Calculated properties

- cubic RhGe [Pm-3m, #221]: PET-OMat-S (machine-learned potential) unit-cell volume (2 atoms) 29.20 Å³, volume per atom 14.60 Å³
- Na2AgBi3ZrS8 [C2/m]: r²SCAN unit cell volume (30 atoms) 724.6 Å³, volume per atom 24.15 Å³
- In5Ge3 [P-4m2]: r²SCAN unit cell volume 1819 Å³, number of formula units Z 9
- Ga5ScN6 [Cm]: PET-OMat-S (machine-learned potential) unit-cell volume (Z = 2) 293.5 Å³
- Cu: vdW-DF2 unit cell volume (4 atoms) 52.88 Å³
- LaY5O9 [Cm]: PET-OMAD-S (machine-learned potential) cell volume (30 atoms) 419.9 Å³
- ScMgLa2 [Pmm2]: MS0 unit cell volume 118.1 Å³, number of atoms in the cell 4, volume per atom 29.53 Å³
- CsRb2Tl2Br5 [Immm]: r²SCAN+rVV10 unit cell volume (Z = 2) 795.8 Å³, volume per atom 39.79 Å³